Calculated properties

Calculations on CaCu3B in P4mm with DFT-r2SCAN yield a softest optical mode frequency at q = 0 (negative if unstable) of 82.15 cm^-1.